NbZrCN [R3m, #160]
functional: PBEsol
conventional cell volume (hexagonal axes, 12 atoms): 137.7 Å³

RbCaAs [P4/nmm, #129]
functional: SCAN
conventional cell volume (6 atoms): 209.4 Å³

CaNiRuO6 [C2, #5]
functional: r²SCAN+U
conventional cell volume: 214.4 Å³
number of formula units Z: 2
volume per atom: 11.91 Å³

YInS3 [Pnma]
functional: r²SCAN+D3(BJ)-ATM
conventional cell volume: 436.6 Å³
number of atoms in the cell: 20

Mn3Cu4Si [R-3m]
functional: r2SCAN
conventional cell volume (hexagonal axes): 301.2 Å³
number of atoms in the cell: 24

Y6InGaC2 [Fm-3m, #225]
functional: rev-vdW-DF2
conventional cell volume (40 atoms): 927.7 Å³

Ba2ZnAl [Imm2, #44]
functional: HSE06
conventional cell volume (Z = 2): 266.0 Å³

BeIBr [Ima2, #46]
functional: r²SCAN+D3(BJ)
conventional cell volume (12 atoms): 372.5 Å³

Hf2Ti2O [P4/mmm, #123]
functional: PET-OMAD-S (machine-learned potential)
conventional cell volume: 78.13 Å³
number of formula units Z: 1
volume per atom: 15.63 Å³

V3Nb7 [C2/m]
functional: HSE06
conventional cell volume (20 atoms): 330.6 Å³

Ag4SbTe2 [C2, #5]
functional: r²SCAN+rVV10
conventional cell volume (Z = 4): 676.5 Å³

PbHgS2 [P3m1, #156]
functional: rev-vdW-DF2
conventional cell volume (4 atoms): 122.0 Å³

W2CrO9 [Cmmm, #65]
functional: PBE
conventional cell volume: 348.9 Å³
number of formula units Z: 2
volume per atom: 14.54 Å³

Ge3C [P6_3mc, #186]
functional: GFN1-xTB (tight binding)
conventional cell volume: 148.6 Å³
number of formula units Z: 2

Ba4Sn2TiNbO12 [I4/mmm, #139]
functional: SevenNet-l3i5 (machine-learned potential)
conventional cell volume: 575.3 Å³
number of formula units Z: 2

Mg2YLu2In [P3m1]
functional: r²SCAN+D3(BJ)-ATM
conventional cell volume (Z = 1): 151.9 Å³
volume per atom: 25.32 Å³